First-principles data

Within r²SCAN+rVV10, Ga₂BaSe₄ (space group I422, no. 97) is found to have a vibrational entropy at 50 K of 43.4 J/(mol K), a vibrational entropy at 100 K of 110.6 J/(mol K), a vibrational entropy at 200 K of 209.3 J/(mol K), a vibrational entropy at 298 K of 273.7 J/(mol K), a vibrational entropy at 600 K of 392.7 J/(mol K) and a vibrational entropy at 1000 K of 480.9 J/(mol K).